{"formula": "Ti3WN6", "sg": "Ia-3", "xc": "r2SCAN", "calculated density [g/cm^3]": 6.43, "cohesive energy per atom [eV atom⁻¹]": 6.31}